DFT results

| crystal | space group | system | method | remark | result |
|---|---|---|---|---|---|
| Na₃P₃O₆N₃H₃·H₂O | C2 | hole transport | r2SCAN + spin-orbit coupling | The holes are so heavy that they may hop rather than move in bands, which the calculation assumes | Seebeck coefficient at 300 K (doping 1e+18 per cm³) 739 μV/K; Seebeck coefficient at 300 K (doping 1e+19 per cm³) 540 μV/K; Seebeck coefficient at 300 K (doping 1e+20 per cm³) 341 μV/K; Seebeck coefficient at 300 K (doping 1e+21 per cm³) 130 μV/K |
| As2 La1 P3 | P2₁/m | hole transport | HSE06 + spin-orbit coupling | - | Seebeck coefficient at 300 K (doping 1e+18 per cm³) 55 μV/K; Seebeck coefficient at 300 K (doping 1e+19 per cm³) 222 μV/K; Seebeck coefficient at 300 K (doping 1e+20 per cm³) 124 μV/K; Seebeck coefficient at 300 K (doping 1e+21 per cm³) 24 μV/K |
| Ba1 Ca2 Sb2 | P3̄m1 | hole transport | r2SCAN + spin-orbit coupling | The undoped crystal's own electrons and holes change the coefficient by 10 μV/K or more up to 10¹⁸ per cm³ at 900 K, and the second set's often at heavier doping and lower temperature too. Those values hang on the gap, and on giving electrons and holes the same relaxation time. r2SCAN usually makes a gap too narrow. HSE06 gives these bands a gap of 1.62 eV | Seebeck coefficient at 300 K (doping 1e+18 per cm³) 508 μV/K; Seebeck coefficient at 300 K (doping 1e+19 per cm³) 314 μV/K; Seebeck coefficient at 300 K (doping 1e+20 per cm³) 153 μV/K; Seebeck coefficient at 300 K (doping 1e+21 per cm³) 77 μV/K |
| yttrium calcium oxoborate | Cm | hole transport | HSE06 + spin-orbit coupling | - | Seebeck coefficient at 300 K (doping 1e+18 per cm³) 662 μV/K; Seebeck coefficient at 300 K (doping 1e+19 per cm³) 465 μV/K; Seebeck coefficient at 300 K (doping 1e+20 per cm³) 272 μV/K; Seebeck coefficient at 300 K (doping 1e+21 per cm³) 106 μV/K |
| CaSO4 | P6422 | electrons | HSE06 + spin-orbit coupling | - | Seebeck coefficient at 300 K (doping 1e+18 per cm³) -434 μV/K; Seebeck coefficient at 300 K (doping 1e+19 per cm³) -241 μV/K; Seebeck coefficient at 300 K (doping 1e+20 per cm³) -85 μV/K |
| As1 Ni1 Ta1 | Pnma | free carriers (electrons) | r2SCAN + spin-orbit coupling | The undoped crystal's own electrons and holes change the coefficient by 10 μV/K or more up to 10²⁰ per cm³ at 300 K, up to 10²¹ at 600 K and up to 10²¹ at 900 K, and the second set's often at heavier doping and lower temperature too. Those values, of which some even have their sign reversed, hang on the overlap, and on giving electrons and holes the same relaxation time. r2SCAN can close a real gap. HSE06 gives these bands no gap | Seebeck coefficient at 300 K (doping 1e+18 per cm³) 32 μV/K; Seebeck coefficient at 300 K (doping 1e+19 per cm³) 30 μV/K; Seebeck coefficient at 300 K (doping 1e+20 per cm³) 16 μV/K; Seebeck coefficient at 300 K (doping 1e+21 per cm³) -48 μV/K |
| Ag1 Ba1 La1 S3 | Cmcm | hole transport | HSE06 + spin-orbit coupling | - | Seebeck coefficient at 300 K (doping 1e+18 per cm³) 553 μV/K; Seebeck coefficient at 300 K (doping 1e+19 per cm³) 361 μV/K; Seebeck coefficient at 300 K (doping 1e+20 per cm³) 197 μV/K; Seebeck coefficient at 300 K (doping 1e+21 per cm³) 68 μV/K |
| barium disilicate | C2/c | free carriers (electrons) | HSE06 + spin-orbit coupling | - | Seebeck coefficient at 300 K (doping 1e+18 per cm³) -398 μV/K; Seebeck coefficient at 300 K (doping 1e+19 per cm³) -207 μV/K |
| AgGa(SO4)2 | C2/m | holes | HSE06 + spin-orbit coupling | The holes are so heavy that they may hop rather than move in bands, which the calculation assumes | Seebeck coefficient at 300 K (doping 1e+18 per cm³) 765 μV/K; Seebeck coefficient at 300 K (doping 1e+19 per cm³) 567 μV/K; Seebeck coefficient at 300 K (doping 1e+20 per cm³) 369 μV/K; Seebeck coefficient at 300 K (doping 1e+21 per cm³) 173 μV/K |
| Ca1 Hg1 O2 | R3̄m | free carriers (electrons) | r2SCAN + spin-orbit coupling | - | Seebeck coefficient at 300 K (doping 1e+18 per cm³) -609 μV/K; Seebeck coefficient at 300 K (doping 1e+19 per cm³) -413 μV/K; Seebeck coefficient at 300 K (doping 1e+20 per cm³) -227 μV/K; Seebeck coefficient at 300 K (doping 1e+21 per cm³) -76 μV/K |
| ordered In₀.₅Ga₀.₅F₂ | C2/c | hole transport | r2SCAN + spin-orbit coupling | - | Seebeck coefficient at 300 K (doping 1e+18 per cm³) 558 μV/K; Seebeck coefficient at 300 K (doping 1e+19 per cm³) 361 μV/K; Seebeck coefficient at 300 K (doping 1e+20 per cm³) 176 μV/K; Seebeck coefficient at 300 K (doping 1e+21 per cm³) 36 μV/K |
| bismuth iodide | P3̄1m | hole transport | r2SCAN + spin-orbit coupling | The undoped crystal's own electrons and holes change the coefficient by 10 μV/K or more up to 10¹⁸ per cm³ at 900 K, and the second set's often at heavier doping and lower temperature too. Those values hang on the gap, and on giving electrons and holes the same relaxation time. r2SCAN usually makes a gap too narrow. HSE06 gives these bands a gap of 1.53 eV | Seebeck coefficient at 300 K (doping 1e+18 per cm³) 620 μV/K; Seebeck coefficient at 300 K (doping 1e+19 per cm³) 424 μV/K; Seebeck coefficient at 300 K (doping 1e+20 per cm³) 244 μV/K; Seebeck coefficient at 300 K (doping 1e+21 per cm³) 98 μV/K |
| Ca2GaNbO6 | C2/m | electrons | HSE06 + spin-orbit coupling | - | Seebeck coefficient at 300 K (doping 1e+18 per cm³) -544 μV/K; Seebeck coefficient at 300 K (doping 1e+19 per cm³) -351 μV/K; Seebeck coefficient at 300 K (doping 1e+20 per cm³) -189 μV/K; Seebeck coefficient at 300 K (doping 1e+21 per cm³) -83 μV/K |
| O12 W1 Y6 | R3̄ | free carriers (electrons) | HSE06 + spin-orbit coupling | The electrons are so heavy that they may hop rather than move in bands, which the calculation assumes | Seebeck coefficient at 300 K (doping 1e+18 per cm³) -746 μV/K; Seebeck coefficient at 300 K (doping 1e+19 per cm³) -548 μV/K; Seebeck coefficient at 300 K (doping 1e+20 per cm³) -348 μV/K; Seebeck coefficient at 300 K (doping 1e+21 per cm³) -141 μV/K |
| Ba1 F8 Sc2 | C2/m | free carriers (electrons) | HSE06 + spin-orbit coupling | The electrons are so heavy that they may hop rather than move in bands, which the calculation assumes | Seebeck coefficient at 300 K (doping 1e+18 per cm³) -762 μV/K; Seebeck coefficient at 300 K (doping 1e+19 per cm³) -564 μV/K; Seebeck coefficient at 300 K (doping 1e+20 per cm³) -365 μV/K; Seebeck coefficient at 300 K (doping 1e+21 per cm³) -167 μV/K |
| B5 Be6 Cs1 Na2 O15 | C2 | free carriers (electrons) | r2SCAN + spin-orbit coupling | - | Seebeck coefficient at 300 K (doping 1e+18 per cm³) -423 μV/K; Seebeck coefficient at 300 K (doping 1e+19 per cm³) -230 μV/K; Seebeck coefficient at 300 K (doping 1e+20 per cm³) -78 μV/K |
| B6As | R-3m | holes | HSE06 + spin-orbit coupling | - | Seebeck coefficient at 300 K (doping 1e+18 per cm³) 422 μV/K; Seebeck coefficient at 300 K (doping 1e+19 per cm³) 231 μV/K; Seebeck coefficient at 300 K (doping 1e+20 per cm³) 91 μV/K; Seebeck coefficient at 300 K (doping 1e+21 per cm³) 101 μV/K |
| Ba3 S5 Si1 | Pnma | hole transport | HSE06 + spin-orbit coupling | - | Seebeck coefficient at 300 K (doping 1e+18 per cm³) 679 μV/K; Seebeck coefficient at 300 K (doping 1e+19 per cm³) 482 μV/K; Seebeck coefficient at 300 K (doping 1e+20 per cm³) 293 μV/K; Seebeck coefficient at 300 K (doping 1e+21 per cm³) 122 μV/K |
| Ag2 F6 Sn1 | P4₂/mnm | free carriers (electrons) | r2SCAN + spin-orbit coupling | - | Seebeck coefficient at 300 K (doping 1e+18 per cm³) -406 μV/K; Seebeck coefficient at 300 K (doping 1e+19 per cm³) -215 μV/K; Seebeck coefficient at 300 K (doping 1e+20 per cm³) -69 μV/K |
| Ag2Si2O5 | Pbcn | electrons | r2SCAN + spin-orbit coupling | - | Seebeck coefficient at 300 K (doping 1e+18 per cm³) -433 μV/K; Seebeck coefficient at 300 K (doping 1e+19 per cm³) -240 μV/K; Seebeck coefficient at 300 K (doping 1e+20 per cm³) -84 μV/K; Seebeck coefficient at 300 K (doping 1e+21 per cm³) -21 μV/K |
| O3 Ti1 Tl2 | Pnma | hole transport | r2SCAN + spin-orbit coupling | - | Seebeck coefficient at 300 K (doping 1e+18 per cm³) 742 μV/K; Seebeck coefficient at 300 K (doping 1e+19 per cm³) 544 μV/K; Seebeck coefficient at 300 K (doping 1e+20 per cm³) 344 μV/K; Seebeck coefficient at 300 K (doping 1e+21 per cm³) 136 μV/K |
| Cu2 S3 Si1 Te1 Zn1 | Cm | hole transport | HSE06 + spin-orbit coupling | - | Seebeck coefficient at 300 K (doping 1e+18 per cm³) 609 μV/K; Seebeck coefficient at 300 K (doping 1e+19 per cm³) 412 μV/K; Seebeck coefficient at 300 K (doping 1e+20 per cm³) 220 μV/K; Seebeck coefficient at 300 K (doping 1e+21 per cm³) 59 μV/K |
| BOYS | R3̄ | hole transport | HSE06 + spin-orbit coupling | The holes are so heavy that they may hop rather than move in bands, which the calculation assumes | Seebeck coefficient at 300 K (doping 1e+18 per cm³) 780 μV/K; Seebeck coefficient at 300 K (doping 1e+19 per cm³) 582 μV/K; Seebeck coefficient at 300 K (doping 1e+20 per cm³) 383 μV/K; Seebeck coefficient at 300 K (doping 1e+21 per cm³) 181 μV/K |
| calcium dodecahydro-closo-dodecaborate | C2/c | free carriers (electrons) | r2SCAN + spin-orbit coupling | - | Seebeck coefficient at 300 K (doping 1e+18 per cm³) -447 μV/K; Seebeck coefficient at 300 K (doping 1e+19 per cm³) -253 μV/K; Seebeck coefficient at 300 K (doping 1e+20 per cm³) -94 μV/K |
| As2 S1 Se2 | C2/m | free carriers (electrons) | HSE06 + spin-orbit coupling | - | Seebeck coefficient at 300 K (doping 1e+18 per cm³) -349 μV/K; Seebeck coefficient at 300 K (doping 1e+19 per cm³) -176 μV/K; Seebeck coefficient at 300 K (doping 1e+20 per cm³) -73 μV/K; Seebeck coefficient at 300 K (doping 1e+21 per cm³) -26 μV/K |
| Hg(NO3)(OH) | P21/c | electrons | r2SCAN + spin-orbit coupling | - | Seebeck coefficient at 300 K (doping 1e+18 per cm³) -444 μV/K; Seebeck coefficient at 300 K (doping 1e+19 per cm³) -250 μV/K; Seebeck coefficient at 300 K (doping 1e+20 per cm³) -90 μV/K; Seebeck coefficient at 300 K (doping 1e+21 per cm³) -23 μV/K |
| O9 Rb2 Si4 | P6₃/m | free carriers (electrons) | HSE06 + spin-orbit coupling | - | Seebeck coefficient at 300 K (doping 1e+18 per cm³) -386 μV/K; Seebeck coefficient at 300 K (doping 1e+19 per cm³) -197 μV/K; Seebeck coefficient at 300 K (doping 1e+20 per cm³) -59 μV/K |
| Na1 Nb1 Se2 | P6₃/mmc | hole transport | r2SCAN + spin-orbit coupling | The undoped crystal's own electrons and holes change the coefficient by 10 μV/K or more up to 10¹⁸ per cm³ at 600 K and up to 10¹⁹ at 900 K, and the second set's often at heavier doping and lower temperature too. Those values hang on the gap, and on giving electrons and holes the same relaxation time. r2SCAN usually makes a gap too narrow. HSE06 gives these bands a gap of 0.97 eV | Seebeck coefficient at 300 K (doping 1e+18 per cm³) 452 μV/K; Seebeck coefficient at 300 K (doping 1e+19 per cm³) 258 μV/K; Seebeck coefficient at 300 K (doping 1e+21 per cm³) 48 μV/K |
| HgCd2O3 | R-3m | electrons | r2SCAN + spin-orbit coupling | The undoped crystal's own electrons and holes change the coefficient by 10 μV/K or more up to 10¹⁸ per cm³ at 600 K and up to 10¹⁹ at 900 K, and the second set's often at heavier doping and lower temperature too. Those values hang on the gap, and on giving electrons and holes the same relaxation time. r2SCAN usually makes a gap too narrow. HSE06 gives these bands a gap of 1.35 eV | Seebeck coefficient at 300 K (doping 1e+18 per cm³) -290 μV/K; Seebeck coefficient at 300 K (doping 1e+19 per cm³) -119 μV/K; Seebeck coefficient at 300 K (doping 1e+20 per cm³) -32 μV/K |
| Bi2 Cu2 O2 Se1 Te1 | P4mm | free carriers (electrons) | HSE06 + spin-orbit coupling | - | Seebeck coefficient at 300 K (doping 1e+19 per cm³) -173 μV/K; Seebeck coefficient at 300 K (doping 1e+20 per cm³) -55 μV/K |
| ζ-V2O5 | C2/m | holes | r2SCAN + spin-orbit coupling | The holes are so heavy that they may hop rather than move in bands, which the calculation assumes | Seebeck coefficient at 300 K (doping 1e+18 per cm³) 722 μV/K; Seebeck coefficient at 300 K (doping 1e+19 per cm³) 523 μV/K; Seebeck coefficient at 300 K (doping 1e+20 per cm³) 324 μV/K; Seebeck coefficient at 300 K (doping 1e+21 per cm³) 115 μV/K |
| silver yttrium molybdate | C2/m | free carriers (electrons) | HSE06 + spin-orbit coupling | - | Seebeck coefficient at 300 K (doping 1e+18 per cm³) -644 μV/K; Seebeck coefficient at 300 K (doping 1e+19 per cm³) -447 μV/K; Seebeck coefficient at 300 K (doping 1e+20 per cm³) -259 μV/K; Seebeck coefficient at 300 K (doping 1e+21 per cm³) -102 μV/K |